Calculated properties

Within DFT (r2SCAN), the monoclinic CrMg<sub>5</sub>S<sub>6</sub>(1 0 -1) surface (C2/m, monoclinic) (top layer S, then Mg<sub>5</sub>CrS<sub>4</sub>, from the bulk band edges) is found to have a surface IP of 3.43 eV.
the hexagonal MgK<sub>6</sub>O<sub>4</sub>(21-30) surface (P6<sub>3</sub>mc, hexagonal) (top layer K, then K (out of KMgO), K, a half-occupied layer of O, a half-occupied layer of O, 2 K, a half-occupied layer of O, MgO (out of KMgO) and K, from the bulk band edges) was studied in hybrid DFT (HSE06) (remark: The ionisation energy lies outside the usual range, so it may be wrong), where its surface IP equals 2.22 eV.
Within DFT (r2SCAN), the monoclinic MgAlO<sub>5</sub>P(1 1 0) surface (P2<sub>1</sub>/c, monoclinic) (top layer O, then O, O and P, from the bulk band edges) is found to have a surface IP of 10.21 eV.
Within DFT (r2SCAN), the (001) surface of AgCu2SbS4 (I-42m) is found to have a surface IP of 5.25 eV.
the triclinic K<sub>2</sub>Mn(SO<sub>4</sub>)<sub>2</sub>·2H<sub>2</sub>O(1 0 3) surface (P-1, triclinic) (top layer O<sub>4</sub>H, then OH, from the bulk band edges) was studied in r2SCAN+U, where its surface IP equals 6.08 eV.
the orthorhombic GaPtAgO<sub>4</sub>(1 0 1) surface (Imma, orthorhombic) (top layer a half-occupied layer of Ga, then Ag, from the bulk band edges) was studied in hybrid DFT (HSE06), where its surface IP equals 5.71 eV.
Within BLYP, the (11-20) surface of Ge5SSe3Te (R3m) (7.9 Å film) is found to have a surface IP of 4.62 eV.
Within DFT (r2SCAN), the (10-1) surface of LaIn3S6 (P21/m) is found to have a surface IP of 6.23 eV.
A (1 0 1)-oriented surface of Sr-åkermanite (distrontium magnesium disilicate) (P-42<sub>1</sub>m, tetragonal) was studied in DFT (r2SCAN), where its surface IP equals 5.44 eV.
Within r2SCAN+D3(BJ)-ATM, a neutral I vacancy defect (v<sub>I</sub>) in a sheet of CuI (copper monoiodide) (36-atom cell) is found to have an IP of 5.08 eV.
Within hybrid DFT (HSE06), the trigonal SrBa<sub>2</sub>O<sub>3</sub>(10-11) surface (P-3m1, trigonal) (top layer a half-occupied layer of O, then Ba, O and Sr, from the bulk band edges) is found to have a surface IP of 4.22 eV.
Within r2SCAN+rVV10, the triclinic C<sub>22</sub>H<sub>18</sub>CuLu<sub>2</sub>N<sub>2</sub>O<sub>18</sub>(0 1 -2) surface (P-1, triclinic) (top layer 2 H, then H (out of HO), a half-occupied layer of C, O (out of HO), O and C<sub>3</sub>H, from the bulk band edges) is found to have a surface IP of 5.61 eV.
Within hybrid DFT (HSE06), the stannite SnCdAg<sub>2</sub>S<sub>4</sub>(1 0 3) surface (top layer S, then Sn, from the bulk band edges) is found to have a surface IP of 6.25 eV.
Within r2SCAN+rVV10, the (110) surface of K2NaInSb2 (Cmce) (ending in K over Sb and In, from the bulk band edges) is found to have a surface IP of 3.81 eV.
Within hybrid DFT (HSE06), the trigonal Nb<sub>2</sub>Ba<sub>4</sub>O<sub>9</sub>(01-12) surface (P-3m1, trigonal) (top layer a half-occupied layer of O, then Nb, from the bulk band edges) is found to have a surface IP of 5.72 eV.
Within DFT (PBEsol), the orthorhombic TlRb<sub>2</sub>Br<sub>3</sub>(0 0 1) surface (Immm, orthorhombic) (14.3 Å film) is found to have a surface IP of 4.75 eV.